- Tl₃Sn₂TaS₆ (space group C2/m, monoclinic): r²SCAN+rVV10 formation energy -0.69 eV/atom
- V₆MoMn₅ (space group Immm, orthorhombic): r²SCAN+SOC magnetic anisotropy constant 0.014 MJ/m³, magnetic anisotropy energy 0.0013 meV per magnetic atom, spin magnetisation 0.08 T